Computed values

Ta2N(0001)/TaB2(0001) / r²SCAN+rVV10 / ideal work of separation 7.47 J m-2 / minimum interfacial distance 2.37 angstrom / contact potential difference -1.44 eV